Within r2SCAN+rVV10, 3R-molybdenum disulfide [R3m] is found to have a cell volume V (hexagonal axes, Z = 3) of 162.2 Å³.
Cs2Cu3TiF12 [R-3m] was studied in r2SCAN+U, where its cell volume V (hexagonal axes, Z = 3) equals 864.5 Å³ and its volume per atom equals 16.01 Å³.
B2 TaRu [Pm-3m] was studied in PET-OMat-S (machine-learned potential), where its cell volume V equals 31.89 Å³ and its number of atoms in the cell equals 2.
Li5CuS3 [Imm2] was studied in hybrid DFT (HSE06), where its cell volume V (Z = 2) equals 268.6 Å³.